* K2Mg2SbBi (space group P4mm, No. 99): PBE+D3(BJ) conventional cell volume (Z = 1) 190.2 Å³
* Yb6Ni3Al7O24 (space group I-43d, No. 220): r²SCAN volume of the unit cell 1718 Å³, number of formula units Z 4